Calculated properties

## LiAlSn2(BO3)4 [R-3], neutral O vacancy, O-rich
r²SCAN results
defect formation energy: 4.45 eV

## ZrMo3CN3 [Amm2]
PBEsol results
bulk modulus: 306 GPa